DFT results

monoclinic Ba₄Ge₃O₁₀ (C2/c, monoclinic) | r²SCAN | cell volume (68 atoms): 1149 Å³
cubic Zr₄CO₃ (Pm-3m, cubic) | HSE06 | cell volume: 96.24 Å³ | number of atoms in the cell: 8
tetragonal La₅Te₄ (I4/m, tetragonal) | r²SCAN | cell volume: 660.1 Å³ | number of atoms in the cell: 18
Ta2AlC MAX phase (P63/mmc) | N12 | cell volume (Z = 2): 112.0 Å³
hexagonal NbAuLi₂O₄ (P-6m2, hexagonal) | PBEsol | cell volume (8 atoms): 107.3 Å³ | volume per atom: 13.41 Å³
tetragonal Zn₂WTi₃ (P4/mmm, tetragonal) | r2SCAN+D3(BJ)-ATM | cell volume (6 atoms): 92.66 Å³
tetragonal MgRaCl₄ (I4₁/a, tetragonal) | r2SCAN+rVV10 | cell volume: 713.5 Å³ | number of atoms in the cell: 24
tetragonal Sc₄AsPSb₂ (P4/mmm, tetragonal) | HISS | cell volume: 180.0 Å³ | number of formula units Z: 1